Simulation summary

With r2SCAN+rVV10, we obtain for PuI2Cl6 (space group C2/c) a magnetic moment per atom of 0.4 Bohr magnetons per atom.
Calculations on PtVS2 (space group R-3m) with DFT (r2SCAN) yield a magnetic moment per atom of 0.0 Bohr magnetons per atom.
With DFT (r2SCAN), we obtain for InCo2U2 (space group P4/mbm) a magnetic moment per atom of 0.6 Bohr magnetons per atom.
With r2SCAN+rVV10, we obtain for Bi3Sc4 (space group I-43d) a magnetic moment per atom of 0.4 Bohr magnetons per atom.
Calculations on Ga3Zn2Ni7 (space group Fmmm) with DFT (r2SCAN) yield a magnetic moment per atom of 0.0 Bohr magnetons per atom.
Calculations on SnInCuNiCo2Ti2 (space group Pmm2) with DFT-PBEsol yield a magnetic moment per atom of 0.0 Bohr magnetons per atom.
Calculations on AlGa4Mn (space group I4/mcm) with DFT (r2SCAN) yield a magnetic moment per atom of 0.0 Bohr magnetons per atom.
Calculations on NbBi6O12 (space group R-3) with DFT-PBEsol yield a magnetic moment per atom of 0.0 Bohr magnetons per atom.
Calculations on IrNi3 (space group Pmmn) with DFT (r2SCAN) yield a magnetic moment per atom of 0.9 Bohr magnetons per atom.
With DFT (r2SCAN), we obtain for Ni4Hf3Sb4 (space group I-42m) a magnetic moment per atom of 0.0 Bohr magnetons per atom.
With r2SCAN+rVV10, we obtain for ZrZnTe3 (space group C2/m) a magnetic moment per atom of 0.0 Bohr magnetons per atom.
Calculations on Hf3C2N (space group P-3m1) with r2SCAN+rVV10 yield a magnetic moment per atom of 0.0 Bohr magnetons per atom.
With r2SCAN+rVV10, we obtain for CsBaBi (space group Pnma) a magnetic moment per atom of 0.0 Bohr magnetons per atom.
Calculations on Al2ZrSc4 (space group R-3m) with DFT (r2SCAN) yield a magnetic moment per atom of 0.0 Bohr magnetons per atom.
Calculations on Mn15NaSe15At (space group C2) with hybrid DFT (HSE06) yield a magnetic moment per atom of 0.0 Bohr magnetons per atom.
Calculations on Ir6MnCr (space group P4/mmm) with DFT (r2SCAN) yield a magnetic moment per atom of 0.5 Bohr magnetons per atom.
Calculations on AuCo4Ti (space group F-43m) with TM (remark: doubtful) yield a magnetic moment per atom of 0.9 Bohr magnetons per atom.
Calculations on InPt2U (space group I4/mmm) (+1% (001) biaxial strain) with HISS yield a magnetic moment per atom of 0.0 Bohr magnetons per atom.
With r2SCAN+U, we obtain for WCaBaF7 (space group P21/c) a magnetic moment per atom of 0.0 Bohr magnetons per atom.
Calculations on Pd2RhFe2 (space group C2/m) with DFT (r2SCAN) yield a magnetic moment per atom of 1.6 Bohr magnetons per atom.
Calculations on NbScSi (space group P4/nmm) with DFT (r2SCAN) (remark: the magnetic order is undecided) yield a magnetic moment per atom of 0.2 Bohr magnetons per atom.
With DFT (r2SCAN), we obtain for RuFeNiMgO6 (space group R3) a magnetic moment per atom of 0.0 Bohr magnetons per atom.
Calculations on AlGaPt (space group F-43m) with DFT (r2SCAN) yield a magnetic moment per atom of 0.0 Bohr magnetons per atom.
With r2SCAN+U, we obtain for TaNiSr4O8 (space group Cmmm) a magnetic moment per atom of 0.1 Bohr magnetons per atom.